Simulation summary

trigonal TiTeI (#164) / rev-vdW-DF2 (remark: the magnetic order is undecided) / magnetic moment per atom: 0.30 μ_B/atom
orthorhombic BaSi₃P₄S (#24) / r2SCAN+rVV10 / magnetic moment per atom: 0.00 μ_B/atom
triclinic Rb₅TlO₄ (rubidium thallium oxide) (#2) / r2SCAN / magnetic moment per atom: 0.00 μ_B/atom
monoclinic Cs₂Rb₂RuO₄ (cesium rubidium ruthenium oxide) (#12) / r2SCAN / magnetic moment per atom: 0.22 μ_B/atom
BaIr2In9 (P6/mmm) / PBEsol / magnetic moment per atom: 0.00 μ_B/atom
tetragonal YOBr (#129) / r2SCAN+rVV10 / magnetic moment per atom: 0.00 μ_B/atom
CsInPo2 (I4/mcm) / r2SCAN+rVV10 / magnetic moment per atom: 0.00 μ_B/atom
monoclinic LiAlSeCl₂ (#9) / r2SCAN+rVV10 / magnetic moment per atom: 0.00 μ_B/atom
trigonal Pd₂Tl₂Pb intermetallic (#164) / r2SCAN / magnetic moment per atom: 0.00 μ_B/atom
orthorhombic BaMn₂BiSb (barium manganese bismuth antimonide) (#63) / r2SCAN / magnetic moment per atom: 0.00 μ_B/atom
rhombohedral Cs₆AgPb₈ intermetallic (#148) / r2SCAN+rVV10 / magnetic moment per atom: 0.00 μ_B/atom
tetragonal FeRuZnGe (iron ruthenium zinc germanide) (#139) / PBEsol / magnetic moment per atom: 0.37 μ_B/atom
rhombohedral Bi₂CdZrO₆ (bismuth cadmium zirconium oxide) (#146) / HSE06 / magnetic moment per atom: 0.00 μ_B/atom
defect chalcopyrite HgGa2S4 (I-4) / r2SCAN+rVV10 / magnetic moment per atom: 0.00 μ_B/atom
tetragonal TmOBr (#129) / PBE (remark: 4f moments left out) / magnetic moment per atom: 0.00 μ_B/atom
orthorhombic CaMg₄Pd intermetallic (#63) / PBEsol / magnetic moment per atom: 0.00 μ_B/atom